ScInTe3 (space group No. 156) by r2SCAN+rVV10, harmonic, at constant volume → constant-volume heat capacity at 298 K (r2SCAN, harmonic approximation) 120.5 J/(mol K)
SnMo2O8 (space group No. 5) by r2SCAN+rVV10, harmonic, at constant volume → constant-volume heat capacity at 298 K (r2SCAN, harmonic approximation) 201 J/(mol K)
Sc2Hf3GaSb3 (space group No. 193), element: Sb by r2SCAN+rVV10, harmonic, at constant volume → constant-volume heat capacity at 298 K (r2SCAN, harmonic approximation) 213.3 J/(mol K)
GaSiS3 (space group No. 162) by r2SCAN+rVV10, harmonic, at constant volume → constant-volume heat capacity at 298 K (r2SCAN, harmonic approximation) 107.0 J/(mol K)